Simulation summary

BaCoBi₂ intermetallic in Cmcm, #63 by PET-OMat-S (machine-learned potential) -> cell volume V 470.6 Å³, number of formula units Z 4, volume per atom 29.41 Å³
CSi₃ in P3m1, #156 by GAM -> cell volume V 58.07 Å³, number of atoms in the cell 4